First-principles data

Q: What does HSE06 give for the (111) surface of Bi2Cu5B4O14 [P-1] (ending in O over Bi, from the bulk band edges)?
A: The surface electron affinity (EA) is 2.83 eV.

Q: What does r2SCAN give for cubic RbK2MnH6 [Fm-3m, #225]?
A: The closest Mn–H contact distance is 1.66 Å, the closest Rb–H contact distance is 2.61 Å and the closest K–H contact distance is 3.05 Å.